First-principles data

## orthorhombic Sr2ZrO4 (Pbam, orthorhombic), chlorine substituting for oxygen, site 4g at 0.21 0.05 0
r2SCAN with HSE06 band edges results
remark: further charges may be stable
0–0 transition energy for hole capture starting from charge state 0: 4.51 eV
relaxation energy for hole capture in charge state 0: 1.11 eV
mean energy of the phonons coupled to hole capture by a centre of charge 0: 56 meV
lower limit on the Huang–Rhys factor for hole capture by a center of charge 0: 19.9
classical barrier height Eb for nonradiative h⁺ capture at q = 0: 2.59 eV
vertical emission energy for radiative hole capture by the 0 state: 3.40 eV

## rhombohedral RbSn2(PO4)3 (R-3, rhombohedral), nickel substituting for tin, site 6c at 0 0 0.15
r2SCAN with HSE06 band edges results
remark: further charges may be stable
0–0 transition energy for hole capture starting from charge state -2: 2.97 eV
relaxation energy for hole capture in charge state -2: 0.71 eV
mean energy of the phonons coupled to hole capture by a centre of charge -2: 101 meV
lower limit on the Huang–Rhys factor for hole capture by a center of charge -2: 7.1
classical barrier height Eb for nonradiative h⁺ capture at q = -2: 1.78 eV
vertical emission energy for radiative hole capture by the -2 state: 2.26 eV

## monoclinic Cu2HgSiTe2S2 (C2, monoclinic), iron substituting for copper
r2SCAN with HSE06 band edges results
0–0 transition energy for hole capture starting from charge state 0: 0.82 eV
relaxation energy for hole capture in charge state 0: 0.12 eV
vertical emission energy for radiative hole capture by the 0 state: 0.70 eV
300 K emission peak width (FWHM) for capture of a VBM hole by the 0 charge state: 0.19 eV

## Zn4P6N12S (I-43m), C on N's site
r2SCAN with HSE06 band edges results
zero-phonon energy for electron capture at a centre of charge 0: 3.31 eV
reorganisation energy λ for electron capture by a centre of charge 0: 0.78 eV
average vibrational quantum for electron capture by a centre of charge 0: 97 meV
lower limit of the Huang-Rhys parameter for electron capture at q = 0: 8.1
classical energy barrier to non-radiative electron capture by the defect in charge state 0: 2.06 eV
free-to-bound emission peak (radiative electron capture, initial q = 0): 2.53 eV

## Y3GaS6 (Cmc21), Ga on S's site, site 4a at 0 0.46 0.77
r2SCAN with HSE06 band edges results
remark: further charges may be stable
zero-phonon energy for electron capture at a centre of charge +2: 1.55 eV
reorganisation energy λ for electron capture by a centre of charge +2: 0.44 eV
average vibrational quantum for electron capture by a centre of charge +2: 25 meV
lower limit of the Huang-Rhys parameter for electron capture at q = +2: 17.9
classical energy barrier to non-radiative electron capture by the defect in charge state +2: 0.69 eV
free-to-bound emission peak (radiative electron capture, initial q = +2): 1.11 eV

## monoclinic ordered Mg0.75Zn0.25O (Cm, monoclinic), lithium substituting for magnesium, site 2a at 0.25 0 0.92
r2SCAN with HSE06 band edges results
remark: further charges may be stable
zero-phonon energy for electron capture at a centre of charge 0: 2.80 eV
reorganisation energy λ for electron capture by a centre of charge 0: 1.09 eV
average vibrational quantum for electron capture by a centre of charge 0: 59 meV
lower limit of the Huang-Rhys parameter for electron capture at q = 0: 18.5
classical energy barrier to non-radiative electron capture by the defect in charge state 0: 0.67 eV
free-to-bound emission peak (radiative electron capture, initial q = 0): 1.71 eV

## HgZn2Se3 (Cc), Se on Zn's site, site 4a at 0.0 0.42 0.0
r2SCAN+rVV10 with HSE06 band edges results
zero-phonon energy for electron capture at a centre of charge +1: 0.90 eV
reorganisation energy λ for electron capture by a centre of charge +1: 0.40 eV
average vibrational quantum for electron capture by a centre of charge +1: 20 meV
lower limit of the Huang-Rhys parameter for electron capture at q = +1: 20.1
classical energy barrier to non-radiative electron capture by the defect in charge state +1: 0.16 eV
free-to-bound emission peak (radiative electron capture, initial q = +1): 0.50 eV

## triclinic Ba3Al4O9 (P-1, triclinic), potassium substituting for barium, site 2i at 0.3 0.22 0.46
r2SCAN with HSE06 band edges results
remark: further charges may be stable
zero-phonon energy for electron capture at a centre of charge 0: 3.76 eV
reorganisation energy λ for electron capture by a centre of charge 0: 1.14 eV
average vibrational quantum for electron capture by a centre of charge 0: 57 meV
lower limit of the Huang-Rhys parameter for electron capture at q = 0: 20.2
classical energy barrier to non-radiative electron capture by the defect in charge state 0: 1.50 eV
free-to-bound emission peak (radiative electron capture, initial q = 0): 2.62 eV